Crystal  Symmetry  Method  Theoretical band gap [eV]  expt.
Sr$_2$YLuAg$_2$Se$_6$  Cm  PBEsol  0.6  -
Ba3Cr2PuO9  P-3m1  HSE06  2.3  -
MnRhGeO6  P42nm  HSE06  1.5  -
Ba$_3$Sc$_2$Si$_3$Te$_{12}$  Ia$\bar{3}$d  r²SCAN+rVV10  0.1  -
MoBe$_2$C$_2$  P6$_3$/mmc  r²SCANh  0.2  -
Li$_4$Sr$_2$CaSb$_4$  Immm  HSE06  0.0  -
monoclinic K2Ac2US6  C2/m, #12  HSE06  2.8  -
SrPb$_2$SnTeSe$_3$  Pmmm  r²SCAN+rVV10  0.0  -
Fe$_{11}$InO$_{16}$  Cmcm  r²SCAN+U  0.5  -
CaRuSi  P4/nmm  r2SCAN  0.0  -
NaYIn4S8  R3m  HSE06  1.5  -
B2 CoAl  -  HSEsol  0.0  band gap = 0 eV (metallic, no gap)
B$_3$P  Pa$\bar{3}$  HSE06  2.9  -
Bi3ScTi3O12  Pc  r2SCAN  2.7  -
RbKTe$_5$  Cm  HSE06  0.7  -
Cs$_2$Ni$_3$RhF$_{12}$  R$\bar{3}$m  HSE06  0.0  -